{"formula": "GaAl2P3", "sg": "P3m1", "case": "uniaxial strain ∥ [0001]: -1.6%", "xc": "r2SCAN", "volume [Å³/atom]": 20.2}
{"formula": "MoAlC", "sg": "P4/nmm", "xc": "TM", "volume [Å³/atom]": 12.5}
{"formula": "ordered Ti4InN2Se0.5S0.5", "sg": "Imm2", "xc": "PET-OMAD-S (machine-learned potential)", "volume [Å³/atom]": 13.2}
{"formula": "K4Na4SOSe2", "sg": "I4mm", "xc": "HSE06", "volume [Å³/atom]": 25.9}
{"formula": "Cs2K2OI2", "sg": "I4/mmm", "xc": "HSE06", "volume [Å³/atom]": 41.2}
{"formula": "TlGa15S16", "sg": "P3m1", "xc": "HSE06+D3", "volume [Å³/atom]": 21.2}
{"formula": "RbKCdO2", "sg": "I4mm", "case": "+1.5% biaxial strain in the (001) plane", "xc": "PBEsol+D3(BJ)", "volume [Å³/atom]": 21.8}
{"formula": "Cu2ZnSiTeS3", "sg": "Cm", "xc": "r2SCAN", "volume [Å³/atom]": 19.8}
{"formula": "Tl5YBr8", "sg": "P1", "xc": "r2SCAN+rVV10", "volume [Å³/atom]": 32.3}
{"formula": "Mo2Al3", "sg": "I4/mmm", "xc": "MACE-MPA-0 (machine-learned potential)", "volume [Å³/atom]": 15.6}
{"formula": "Tl4ScPu3S8", "sg": "R-3m", "xc": "r2SCAN+rVV10", "volume [Å³/atom]": 25.9}
{"formula": "Tl2NiCl2F2", "sg": "C2/m", "xc": "r2SCAN+U+rVV10", "volume [Å³/atom]": 20.9}